Calculated properties

[DFT-r2SCAN] Zn2MoO4(TeO3) [P21], (001) surface, ending in Te over O, from the bulk band edges: surface electron affinity χ = 3.20 eV
[DFT-HSE06] BaGa2O3S(010) surface [Imm2, #44], top layer Ba2S2, then 2 O, from the bulk band edges: surface electron affinity χ = 1.82 eV
[DFT-r2SCAN] Sr6Sc2Al4O15 [C2], (001) surface, ending in half a plane of Sr over O, from the bulk band edges: surface electron affinity χ = -0.27 eV
[r2SCAN+rVV10] Tl3SbS4 [P-1], (1-10) surface, ending in Tl over Tl and S, from the bulk band edges: surface electron affinity χ = 3.54 eV
[DFT-HSE06] Ga3AlN4 [Pm], (001) surface, ending in GaN over GaN and AlN, from the bulk band edges: surface electron affinity χ = 2.88 eV
[DFT-r2SCAN] Ba2ZrTiO6(110) surface [Fm-3m, #225], top layer 2 O, then Ba2ZrTiO2, from the bulk band edges: surface electron affinity χ = 3.65 eV
[HISS] FePSe [P21/c], (001) surface, 10.6 Å film: surface electron affinity χ = 4.39 eV
[DFT-r2SCAN] 3R-CuRhO2(10-11) surface, top layer a half-occupied layer of Cu, then O, from the bulk band edges: surface electron affinity χ = 4.80 eV
[DFT-HSE06] FeC6H2O4N2·2H2O(100) surface [P-1, #2], top layer H (out of H2O), then HO (out of H2O) and O, from the bulk band edges: surface electron affinity χ = 3.78 eV
[DFT-HSE06] C14H16N2O8Zn [P-1], (010) surface, ending in O over 2 H, half a plane of H, O and CH, from the bulk band edges: surface electron affinity χ = 4.32 eV
[DFT-r2SCAN] Ba3Bi2(PO4)4(110) surface [C2/c, #15], top layer O (out of 3 O), then 2 O (out of 3 O) and Ba, from the bulk band edges: surface electron affinity χ = 1.89 eV
[DFT-HSE06] AgCd2GaS4(001) surface [I-42m, #121], top layer a half-occupied layer of Cd, then 2 S, from the bulk band edges: surface electron affinity χ = 3.93 eV
[HISS] Na2ScO6I(11-20) surface [R-3, #148], 11.0 Å film: surface electron affinity χ = 4.70 eV
[r2SCAN+D3(BJ)] 3R-Lu2CCl2, freestanding sheet, 1 layer: surface electron affinity χ = 4.60 eV
[LAK] MgBe2S3(010) surface [Cc, #9], 10.9 Å film: surface electron affinity χ = 2.29 eV
[r2SCAN+D3(BJ)] InSb3S6 [P21/m], sheet, 2 layers (remark: doubtful: the cells may differ in a second way, such as a distortion that only some of them made, so their differences needn't come from the stated change): surface electron affinity χ = 4.54 eV
[DFT-HSE06] AgAuS4 [P2/c], (010) surface, ending in Ag over 2 S, from the bulk band edges: surface electron affinity χ = 4.30 eV
[DFT-HSE06] CuTiF6(100) surface [P-1, #2], top layer a half-occupied layer of Cu, then F, from the bulk band edges: surface electron affinity χ = 5.58 eV
[PBEsol+D3(BJ)] In3GaTe4, sheet (remark: doubtful): electron affinity χ = 3.90 eV
[optPBE-vdW] TlI3(001) surface [Pnma, #62], 19.1 Å film: surface electron affinity χ = 4.47 eV
[SCAN+rVV10] HgZn2S2Se(11-20) surface [P3m1, #156], 7.9 Å film: surface electron affinity χ = 4.30 eV
[DFT-r2SCAN] FeAl2(001) surface [Fddd, #70], top layer FeAl2, then FeAl2, from the bulk band edges: surface electron affinity χ = 4.14 eV
[HSEsol] Ca2Pb [Pnma], (100) surface, 7.4 Å film: surface electron affinity χ = 2.59 eV
[HSEsol] GaAl4AsSb4(100) surface [Imm2, #44], 6.4 Å film: surface electron affinity χ = 4.80 eV
[HISS+SOC] In2HfSe3 [P21/m, #11], freestanding sheet, 2 layers: surface electron affinity χ = 3.50 eV
[r2SCAN+U] BaNiF4(100) surface [Cmc21, #36], top layer a half-occupied layer of BaNiF4, then BaNiF4, from the bulk band edges: surface electron affinity χ = 1.11 eV
[DFT-HSE06] MgP2O6 [C2/c], (110) surface, ending in O over P, from the bulk band edges: surface electron affinity χ = 3.62 eV
[DFT-HSE06] CaBi2PdO6(10-14) surface [R3, #146], top layer O, then 2 O, from the bulk band edges: surface electron affinity χ = 2.45 eV
[r2SCAN+U] Mg3VO4(241) surface [Cmmm, #65], top layer Mg3VO4, then Mg3VO4, from the bulk band edges: surface electron affinity χ = 1.28 eV
[DFT-HSE06] LaCuTeS(011) surface [P21/c, #14], top layer Cu, then Te, from the bulk band edges: surface electron affinity χ = 3.66 eV
[HISS+SOC] BaMgSi [Pnma], (010) surface, 9.5 Å film: surface electron affinity χ = 2.44 eV
[HISS] Cs2PbCl2Br2(100) surface [I4/mmm, #139], 14.0 Å film: surface electron affinity χ = 2.22 eV